DFT results

We ran r²SCAN on a (11-20)-oriented surface of InVSe2 [P-6m2, #187] (film thickness 6.6 Å) and found that its work function Φ is 4.70 eV.

We ran r²SCAN on the (110) surface of SrCu3O4 [P4/mmm] (ending in Cu2O2 over SrCuO2) and found that its work function Φ is 5.00 eV.

We ran r²SCAN on a (1 2 0)-oriented surface of ordered Ge0.4375Si0.5625 [P1, #1] (outermost layer Ge3Si5, subsurface Ge4Si4) and found that its work function Φ is 4.77 eV.

We ran r²SCAN on the (101) surface of HfNi2Si2 [I4/mmm] (ending in half a plane of Hf over Ni) and found that its work function Φ is 4.00 eV.

We ran r²SCAN on a (1 0 0)-oriented surface of PdAuZn2 [P4/mmm, #123] (outermost layer a half layer of Zn, subsurface PdAu) and found that its work function Φ is 4.10 eV.

When a (1 0 1)-oriented surface of Sc2Rh4InAl [P4/mmm, #123] (outermost layer Rh, subsurface 2 Sc) is calculated with r²SCAN, the work function Φ is 3.59 eV.

When a (0001)-oriented surface of Sc4PtZn2Ga [R-3m, #166] (outermost layer Sc, subsurface Pt) is calculated with r²SCAN, the work function Φ is 2.78 eV.

We ran r²SCAN on a (0 0 1)-oriented surface of HfNb2C2 [Immm, #71] (outermost layer Hf, subsurface C) and found that its work function Φ is 3.18 eV.

We ran r²SCAN on a (1 0 1)-oriented surface of BaNiCuAs2 [I-4m2, #119] (outermost layer a half layer of Ba, subsurface Cu) and found that its work function Φ is 2.44 eV.

We ran r²SCAN+rVV10 on a (0001)-oriented surface of Ba2CuAl [R3m, #160] (outermost layer Ba, subsurface CuAl) and found that its work function Φ is 2.58 eV.

When a (1 0 0)-oriented surface of AlB2As3 [I-4m2, #119] (film thickness 8.9 Å) is calculated with TASK (remark: doubtful), the work function Φ is 4.53 eV.

We ran r²SCAN on a (1 0 0)-oriented surface of Hf2Ti2N3 [C2/m, #12] (outermost layer Hf, subsurface Ti) and found that its work function Φ is 4.69 eV.